DFT results

Calculations on the (001) surface of MgMoO4 in P-1 with DFT (r2SCAN) yield an E_surf of 0.5 J/m^2.